Simulation summary

WC predicts that NiCoCaGe2 (space group P4_2/mmc) (remark: another spin order may be lower) has a magnetic moment of 0.72 μB per formula unit.

PBEsol predicts that full-Heusler GaNbRu2 has a magnetic moment of 0.00 μB per formula unit.